amorphous hafnium silicon lanthanum oxide (Si/(Hf+Si+La) = 0.26, La/(Hf+Si+La) = 0.22) by r2SCAN+rVV10 (remark: a learned potential made the glass; this method failed its lab check; its conductivities tend to be low) -> diffuson thermal conductivity (Allen-Feldman) at room temperature 0.677 W/(m·K), thermal diffusivity D at room temperature 0.299 mm²/s
amorphous Si–O–H (85 at.% Si, 9 at.% O and 6 at.% H, ρ = 2.171 g/cm³) by r2SCAN+rVV10 (remark: a learned potential made the glass; this method failed its lab check; its conductivities tend to be low) -> diffuson thermal conductivity (Allen-Feldman) at room temperature 0.650 W/(m·K), thermal diffusivity D at room temperature 0.398 mm²/s
amorphous zinc gallium germanium oxide (Ga/(Zn+Ga+Ge) = 0.2, Ge/(Zn+Ga+Ge) = 0.15) by r2SCAN+rVV10 (remark: a learned potential made the glass; this method failed its lab check; its conductivities tend to be low) -> diffuson thermal conductivity (Allen-Feldman) at room temperature 0.762 W/(m·K), thermal diffusivity D at room temperature 0.290 mm²/s
amorphous Ti66La34 oxide by r2SCAN+rVV10 (remark: a learned potential made the glass; this method failed its lab check; its conductivities tend to be low) -> diffuson thermal conductivity (Allen-Feldman) at room temperature 0.891 W/(m·K), thermal diffusivity D at room temperature 0.367 mm²/s